DFT results

Task: estimate the r2SCANh result for Li3B13N14 (Pc).
Answer: cell volume V (60 atoms) 576.6 Å³ and volume per atom 9.610 Å³

Task: estimate the r²SCAN result for Bi2GdO4I (P4/mmm, no. 123).
Answer: cell volume V 150.3 Å³ and number of formula units Z 1

Task: estimate the r2SCAN+rVV10 result for In(OH)2F·H2O (Pc, no. 7).
Answer: cell volume V 151.0 Å³ and number of atoms in the cell 18

Task: estimate the MACE-MPA-0 (machine-learned potential) result for Sc5SeO4 (R-3m).
Answer: cell volume V (hexagonal axes, Z = 3) 385.3 Å³

Task: estimate the MACE-MPA-0 (machine-learned potential) result for Ga4SiC4 (P63mc).
Answer: cell volume V (Z = 2) 217.0 Å³ and volume per atom 12.05 Å³

Q: What does r²SCAN give for La2HfO5 (C2/c)?
A: The cell volume V (Z = 4) is 487.0 Å³.

Q: What does r²SCAN give for CuPdLaCa (F-43m, no. 216)?
A: The cell volume V (16 atoms) is 371.0 Å³.

Q: What does PET-OMAD-S (machine-learned potential) give for CdZnTe2 (P3m1)?
A: The cell volume V (4 atoms) is 124.3 Å³ and the volume per atom is 31.07 Å³.

Q: What does r²SCAN give for ZrScSi2As2 (P4mm, no. 99)?
A: The cell volume V (6 atoms) is 109.6 Å³.

Q: What does r2SCANh give for SbTeI (C2/m)?
A: The cell volume V (12 atoms) is 451.9 Å³ and the volume per atom is 37.66 Å³.

Task: estimate the PET-OMAD-S (machine-learned potential) result for Heusler AlCu2Zr.
Answer: cell volume V 234.8 Å³, number of formula units Z 4 and volume per atom 14.68 Å³

Q: What does BLYP give for half-Heusler YPdBi (F-43m)?
A: The cell volume V is 321.4 Å³, the number of atoms in the cell is 12 and the volume per atom is 26.78 Å³.

Q: What does r2SCAN+U give for NiCa2O4 (Pbam, no. 55)?
A: The cell volume V (14 atoms) is 161.7 Å³ and the volume per atom is 11.55 Å³.

Task: estimate the rev-vdW-DF2 result for MoPt2Se6 (C2/m).
Answer: cell volume V (Z = 2) 405.7 Å³

Task: estimate the GGA-PBEsol result for Ga2CuCaSi (Imm2, no. 44).
Answer: cell volume V (Z = 2) 173.1 Å³

Q: What does HSE give for InPt7 (Fm-3m, no. 225)?
A: The cell volume V (32 atoms) is 499.0 Å³.